We ran r2SCAN meta-GGA on CuHg2BS4 (I-4) and found that its S-site Vzz is 7.83 ×10²¹ V/m², its sulfur electric field gradient (EFG) asymmetry parameter is 0.50, its abs(CQ) for S is 13.1 MHz and its highest nuclear quadrupole resonance frequency of sulfur is 6.83 MHz.

When AsCuSe (P3̄m1) is calculated with r2SCAN meta-GGA, the Cu-site Vzz is 4.28 ×10²¹ V/m², the copper electric field gradient (EFG) asymmetry parameter is 0.00, the abs(CQ) for Cu is 22.8 MHz, the highest nuclear quadrupole resonance frequency of copper is 11.4 MHz, the As-site Vzz is -16.7 ×10²¹ V/m² and the arsenic electric field gradient (EFG) asymmetry parameter is 0.00.

We ran r2SCAN meta-GGA on intermetallic YSc₂ (C2/m) and found that its Y-site Vzz is 1.55 ×10²¹ V/m² and its yttrium electric field gradient (EFG) asymmetry parameter is 0.70.

We ran r2SCAN meta-GGA on intermetallic Ta₂WCo₉ (P4/mmm) and found that its Ta-site Vzz is 0.50 ×10²¹ V/m², its tantalum electric field gradient (EFG) asymmetry parameter is 0.00, its abs(CQ) for Ta is 38.0 MHz, its highest nuclear quadrupole resonance frequency of tantalum is 8.14 MHz, its W-site Vzz is -0.83 ×10²¹ V/m² and its tungsten electric field gradient (EFG) asymmetry parameter is 0.00.

When intermetallic ScMg₆Ag (P6̄m2) is calculated with r2SCAN meta-GGA, the Sc-site Vzz is 1.98 ×10²¹ V/m², the scandium electric field gradient (EFG) asymmetry parameter is 0.00, the abs(CQ) for Sc is 10.5 MHz, the highest nuclear quadrupole resonance frequency of scandium is 2.25 MHz, the Ag-site Vzz is -1.28 ×10²¹ V/m² and the silver electric field gradient (EFG) asymmetry parameter is 0.00.

We ran r2SCAN meta-GGA on the zirconium telluride Zr₃Te (P4/mmm) and found that its Te-site Vzz is 12.3 ×10²¹ V/m² and its tellurium electric field gradient (EFG) asymmetry parameter is 0.00.

We ran r2SCAN meta-GGA on the copper hafnium sulfide CuHf₄S₈ (F4̄3m) and found that its Cu-site Vzz is 0.00 ×10²¹ V/m², its Hf-site Vzz is 2.87 ×10²¹ V/m², its hafnium electric field gradient (EFG) asymmetry parameter is 0.00, its abs(CQ) for Hf is 234 MHz and its highest nuclear quadrupole resonance frequency of hafnium is 50.1 MHz.

We ran r2SCAN meta-GGA on intermetallic LaWFe₁₁ (Imm2) and found that its La-site Vzz is 9.28 ×10²¹ V/m², its lanthanum electric field gradient (EFG) asymmetry parameter is 0.26, its abs(CQ) for La is 46.2 MHz, its highest nuclear quadrupole resonance frequency of lanthanum is 9.84 MHz, its W-site Vzz is 16.1 ×10²¹ V/m² and its tungsten electric field gradient (EFG) asymmetry parameter is 0.99.

When AtBaHO (Pnma) is calculated with r²SCAN+rVV10, the Ba-site Vzz is 12.2 ×10²¹ V/m², the barium electric field gradient (EFG) asymmetry parameter is 0.67, the abs(CQ) for Ba is 69.7 MHz, the highest nuclear quadrupole resonance frequency of barium is 37.4 MHz, the O-site Vzz is 13.3 ×10²¹ V/m² and the oxygen electric field gradient (EFG) asymmetry parameter is 0.02.

When intermetallic La₂ScRh₄Sn₃ (P4̄m2) is calculated with r2SCAN meta-GGA, the La-site Vzz is 5.13 ×10²¹ V/m², the lanthanum electric field gradient (EFG) asymmetry parameter is 0.70, the abs(CQ) for La is 25.5 MHz, the highest nuclear quadrupole resonance frequency of lanthanum is 5.19 MHz, the Sc-site Vzz is 2.76 ×10²¹ V/m² and the scandium electric field gradient (EFG) asymmetry parameter is 0.00.

When the iron tantalum selenide FeTaSe₄ (P2/m) is calculated with r²SCAN+rVV10, the Fe-site Vzz is 3.88 ×10²¹ V/m², the iron electric field gradient (EFG) asymmetry parameter is 0.40, the Ta-site Vzz is -12.2 ×10²¹ V/m², the tantalum electric field gradient (EFG) asymmetry parameter is 1, the abs(CQ) for Ta is 939 MHz and the highest nuclear quadrupole resonance frequency of tantalum is 180 MHz.

We ran r2SCAN meta-GGA on the potassium rhodium oxide K₃RhO₃ (P1̄) and found that its Rh-site Vzz is -42.4 ×10²¹ V/m² and its rhodium electric field gradient (EFG) asymmetry parameter is 0.15.